{"compound": "orthorhombic Si3S4", "space_group": "Cmmm, orthorhombic", "method": "r2SCAN+rVV10", "volume per atom [Å³/atom]": 24.4}
{"compound": "monoclinic AgCdCl3", "space_group": "C2/m, monoclinic", "method": "PET-OMAD-S (machine-learned potential)", "volume per atom [Å³/atom]": 24.1}
{"compound": "monoclinic InGe3N3", "space_group": "C2/m, monoclinic", "method": "r2SCAN meta-GGA", "net magnetization [μB per atom]": 0.00}
{"compound": "trigonal Hf2SnS4Se2", "space_group": "P-3m1, trigonal", "method": "vdW-DF", "remark": "without LO-TO splitting", "maximum zone-center phonon frequency (no LO-TO splitting) [cm^-1]": 304}
{"compound": "trigonal Rh3Zn2Sb", "space_group": "P-3m1, trigonal", "method": "PET-OMat-S (machine-learned potential)", "Hill-averaged shear modulus GH [GPa]": 42.39, "isotropic Young's modulus in the Voigt–Reuss–Hill (VRH) scheme [GPa]": 116.9, "elastic constant C11 [GPa]": 240.7, "elastic constant C12 [GPa]": 130.7, "elastic constant C13 [GPa]": 113.8, "elastic constant C33 [GPa]": 245.5}
{"compound": "Ag3Cu", "space_group": "P4/nmm", "system": "(101) surface, 8.4 Å film", "method": "mTASK", "WF [eV]": 3.62}
{"compound": "monoclinic Cu3TiO4", "space_group": "P21/c, monoclinic", "method": "r2SCAN+U", "effective mass of holes at 7° to the ab-plane normal [m_0]": 1.3, "effective mass of holes in the b direction [m_0]": 7.4, "mh* (7° from a) [m_0]": 9.1}
{"compound": "rhombohedral Zr2Rh3Si", "space_group": "R-3m, rhombohedral", "method": "r2SCAN meta-GGA", "remark": "metallic, and in good metals electrons carry most of the heat", "K/G": 2.32, "longitudinal wave speed cL [km/s]": 5.98, "shear-wave speed cs [km/s]": 3.13, "mean sound velocity vm [km/s]": 3.50, "Debye temperature TD [K]": 414, "theoretical minimum κL [W/(m K)]": 1.1}
{"compound": "half-Heusler ErPdSb", "method": "DFT (PBEsol)", "volume per atom [Å³/atom]": 23.0}
{"compound": "monoclinic Sr3GdSb3", "space_group": "Cc, monoclinic", "system": "recoil-free γ-ray resonance absorption by gadolinium-155", "method": "r2SCAN+rVV10", "Gd Mössbauer isomer shift with respect to a source in SmPd3 [mm/s]": 0.51, "signed quadrupole coupling constant (QCC) of Gd [mm/s]": -1.59, "EFG tensor eigenvalue Vzz for Gd [×10²¹ V/m²]": -3.62, "ηQ(Gd)": 0.42}
{"compound": "orthorhombic Ta6NiRu5", "space_group": "Immm, orthorhombic", "method": "r2SCAN meta-GGA", "number of electrons in occupied 5d states per Ta atom": 3.8, "occupied Ta 5d band center relative to the Fermi level [eV]": -3.23, "number of electrons in occupied 3d states per Ni atom": 8.8, "occupied Ni 3d band center relative to the Fermi level [eV]": -2.25, "number of electrons in occupied 4d states per Ru atom": 7.3, "occupied Ru 4d band center relative to the Fermi level [eV]": -3.36}
{"compound": "tetragonal Ni3Pt4Sn", "space_group": "I4/mmm, tetragonal", "method": "r2SCAN meta-GGA", "DOS at the Fermi level (SOC included) [per eV per atom]": 0.85}